DFT results

ScAlCO (P6₃mc) by HSE12s => calculated band gap 2.23 eV